Calculated properties

With r2SCAN + SOC, we obtain for RbCaSb (rubidium calcium antimonide) (P4/nmm) a valence spin splitting of 0.00 meV, a valence spin splitting coefficient α of 0.00 eV Å, a conduction spin splitting of 0.00 meV and a conduction spin splitting coefficient α of 0.00 eV Å.
With r2SCAN+rVV10 with HSE06 band edges, we obtain for fluorine replacing sulfur (F_S) in Cu2MgSiTe3S (Cm) an emission width at 300 K (hole capture at charge 0) of 0.45 eV.
With DFT (r2SCAN), we obtain for Ag12Zn3Al intermetallic (P4/mmm) a states at the Fermi level of 0.28 per eV per atom.
Calculations on Mg14HfSb (magnesium hafnium antimonide) (Amm2) with DFT (r2SCAN) yield an energy of formation of -0.01 eV per atom.
Calculations on Sr3CoTi2O9 (strontium cobalt titanium oxide) (P-3m1) with r2SCAN+U yield a mean electron mass of 3.70 electron masses.
Calculations on Li2Mg2US6 (lithium magnesium uranium sulfide) (C2/m) with DFT (r2SCAN) yield a nearest neighbours (U–S) of 2.54 Å, a nearest neighbours (Mg–S) of 2.58 Å and a nearest neighbours (Li–S) of 2.63 Å.
With r2SCAN + SOC, we obtain for AuNb(PO4)2 (C2/m) (remark: The undoped crystal's own electrons and holes change the coefficient by 10 μV/K or more up to 10¹⁹ per cm³ at 900 K, and the second set's often at heavier doping and lower temperature too. Those values hang on the gap, and on giving electrons and holes the same relaxation time. r2SCAN usually makes a gap too narrow. HSE06 gives these bands a gap of 2.25 eV; The holes are so heavy that they may hop rather than move in bands, which the calculation assumes) a undoped Seebeck coefficient with scattering by density of states (900 K) of -796 μV/K.
Calculations on MnCrB2 (manganese chromium boride) (Amm2) (in the unit cell of WCrB2) with DFT-PBEsol yield a lowest optical phonon at the zone centre (negative if imaginary) of 214.1 cm⁻¹.
With DFT (r2SCAN), we obtain for YTi2Pt9 intermetallic (P4/mmm) a states at the Fermi level of 0.32 per eV per atom.
With DFT (r2SCAN), we obtain for Sr2MgGa3Sn4 intermetallic (P-4m2) a mean interband ε2 from 800 to 2500 nm of 20.
Calculations on La2IrPtZn intermetallic (P4/nmm) with DFT (r2SCAN) yield a mean Bader charge (La) of 1.47 e, a mean Bader charge (Ir) of -1.67 e, a mean Bader charge (Pt) of -1.56 e and a mean Bader charge (Zn) of 0.29 e.
With PET-MAD-S 1.6 (machine-learned potential), we obtain for BeHgSi2P4 (I-4) (remark: without LO-TO splitting) a top optical phonon of 538 cm⁻¹.